r²SCAN run on K2NaN3H6 [No. 84] finished: B/G = 1.86, longitudinal sound velocity v_L = 4.33 km/s, transverse acoustic velocity = 2.42 km/s, mean sound velocity v_m = 2.69 km/s, θ_Debye = 345 K, κ_ph,min = 0.94 W/(m·K)
r²SCAN with HSE06 band edges run on delafossite copper gallium oxide, Ga_Cu defect (remark: further charges may be stable) finished: FWHM at 300 K of the luminescence from hole capture by a centre of charge 0 = 0.36 eV
r²SCAN run on YTlP2S6 [No. 4] finished: CBM effective mass = 1.50 m_0
rSCAN run on Ti6AgAu [Pm-3], 1 + 1 superlattice (remark: doubtful: it includes the strain energy of another functional's geometry) finished: ΔE_f = -0.19 eV/atom